{"compound": "orthorhombic Ba2Au3Si", "space_group": "Pmm2", "method": "DFT-PBEsol", "cell volume [Å³]": 160.1, "number of formula units Z": 1}
{"compound": "anti-CdCl2-type Cs2O", "space_group": "R-3m", "method": "DFT-PBEsol", "unit cell volume (hexagonal axes) [Å³]": 305.3, "number of formula units Z": 3}
{"compound": "hexagonal BeO", "space_group": "P63/m", "method": "DFT-r2SCAN", "volume of the conventional unit cell (12 atoms) [Å³]": 97.41}
{"compound": "MnPb", "space_group": "P213", "method": "DFT-PBEsol", "unit cell volume (Z = 4) [Å³]": 155.5, "volume per atom [Å³]": 19.43}
{"compound": "hexagonal TiAuZn4", "space_group": "P6/mmm", "method": "DFT (LDA)", "cell volume V (6 atoms) [Å³]": 84.91}
{"compound": "tetragonal WRu5Al4", "space_group": "P4/mmm", "method": "DFT-r2SCAN", "cell volume [Å³]": 136.0, "number of formula units Z": 1, "volume per atom [Å³]": 13.60}
{"compound": "monoclinic ZnIn3As3Te", "space_group": "Cm", "method": "r²SCAN+rVV10", "volume of the conventional unit cell (16 atoms) [Å³]": 449.8}
{"compound": "tetragonal AgZnPO4", "space_group": "I-4", "method": "DFT-PBEsol", "unit cell volume (Z = 2) [Å³]": 188.6}
{"compound": "hexagonal Pt3In", "space_group": "P63/mmc", "method": "DFT-r2SCAN", "cell volume V (Z = 2) [Å³]": 130.1}
{"compound": "skutterudite RhSb3", "method": "DFT-PBE", "cell volume [Å³]": 824.3, "number of atoms in the cell": 32, "volume per atom [Å³]": 25.76}
{"compound": "triclinic Zn2In2GaGe", "space_group": "P1", "method": "DFT-r2SCAN", "unit cell volume (Z = 1) [Å³]": 119.9, "volume per atom [Å³]": 19.98}
{"compound": "tetragonal CuMnSb", "space_group": "I-4m2", "method": "MACE-MPA-0 (machine-learned potential)", "volume of the unit cell (6 atoms) [Å³]": 114.2}
{"compound": "monoclinic CaP4", "space_group": "P21/c", "method": "DFT-r2SCAN", "volume of the unit cell (10 atoms) [Å³]": 231.5}
{"compound": "orthorhombic TlCuHfSeS2", "space_group": "Cmcm", "method": "DFT-r2SCAN", "unit cell volume (Z = 4) [Å³]": 544.1}
{"compound": "orthorhombic RaSbO2Cl", "space_group": "Cmcm", "method": "r²SCAN+rVV10", "volume of the conventional unit cell [Å³]": 438.0, "number of formula units Z": 4, "volume per atom [Å³]": 21.90}
{"compound": "tetragonal MgOs2O6", "space_group": "P42/mnm", "method": "DFT-r2SCAN", "cell volume (18 atoms) [Å³]": 194.4}